First-principles data

We ran HSE06 on La4SnSe3 [I4/mmm] and found that its calculated electronic band gap is 0.00 eV.
When trigonal In2BaGe2 [P-3m1] is calculated with r2SCAN, from the optical spectrum, the ħω_p (Drude) is 1.70 eV.
We ran r2SCAN with HSE06 band edges on an yttrium vacancy defect (VY) in orthorhombic YLaO3 and found that its number of unpaired electrons in the +3 charge state is 0.00, its number of unpaired electrons in the +2 charge state is 1, its number of unpaired electrons in the +1 charge state is 0.00 and its number of unpaired electrons in the -3 charge state is 0.00.
When orthorhombic InPd14Rh [Amm2] is calculated with r²SCAN, the E_form is -0.09 eV atom⁻¹.
We ran r2SCAN+DMFT at 600 K with a fixed double counting, paramagnetic on cubic Nb3Te [Pm-3n] and found that its energy gap from paramagnetic DMFT is 0.0 eV, its DFT+DMFT mass enhancement factor is 1.08, its DMFT electronic specific heat coefficient per formula unit is 5.5 mJ/(mol K²), its highest DMFT-calculated instantaneous local moment along the quantization axis is 1.72 μ_B and its largest long-time local moment (z component, paramagnetic DMFT) is 0.10 μ_B. In the lab, Nb3Te (Pm-3n) shows a band gap of 0 eV (A15, a metal, no gap).
We ran BEEF-vdW on triclinic MgNa3HP2O8 [P-1] and found that its calculated maximum bandgap in the neighbourhood of the Fermi energy is 5.279 eV and its calculated HOMO-LUMO energy gap ΔEHL is 5.279 eV.
We ran r²SCAN on orthorhombic Hf2FeSrN4 [Cmcm] and found that its density of electronic states at εF is 0.23 per eV per atom.
When monoclinic SnMg2GeO6 [C2/m] (superlattice with 1/1 periodicity) is calculated with LDA, the E_form is -2.34 eV atom⁻¹.
We ran r²SCAN on tetragonal AgO2 [P42/mnm] and found that its density ρ is 6.70 g/cm³, its decomposition energy (negative if stable) is 384 meV atom⁻¹, its E_coh per atom is 2.58 eV atom⁻¹ and its density of states at the Fermi level is 0.35 per eV per atom.
When tetragonal Pb3CaCl4F4 [P4mm] is calculated with r²SCAN, the formation energy relative to the convex hull is 30 meV atom⁻¹, the E_coh per atom is 4.00 eV atom⁻¹, the density ρ is 6.20 g/cm³ and the formation energy E_f calculated with spin–orbit coupling (SOC) is -2.307 eV atom⁻¹.
When monoclinic Tc2RhO8 [C2/m] is calculated with r2SCAN+rVV10 shifted to the HSE06 gap, the refractive index in the long-wavelength limit is 5.87, the optical permittivity ε_opt is 34.5, the refractive index at a wavelength of 589 nm is 3.45, the double refraction at long wavelengths is 5.438, the birefringence value (Δn) at λ = 589 nm is 1.384 and the E_onset (direct absorption, α = 1/μm) is 0.32 eV.
When the magnesium self-interstitial (Mg_i) in clinoenstatite-type MgGeO3 is calculated with r2SCAN with HSE06 band edges (remark: further charges may be stable), the zero-phonon line (ZPL) for hole capture at q = 0 is 2.70 eV, the E_rel (h⁺ capture at q = 0) is 1.32 eV, the mean phonon energy Eph for capture of a hole by the 0 charge state is 66 meV, the Huang–Rhys factor S (lower bound, hole capture, q = 0) is 20.0, the classical barrier height Eb for nonradiative h⁺ capture at q = 0 is 0.37 eV and the Eem (radiative h⁺ capture, initial charge 0) is 1.39 eV.